First-principles data

compound  symmetry  case  theory  average Mössbauer isomer shift (IS) referenced to EuF3 [mm/s]
Eu3Sc2O7  Cmc21  151Eu Mössbauer spectrum  r2SCAN meta-GGA  -2.9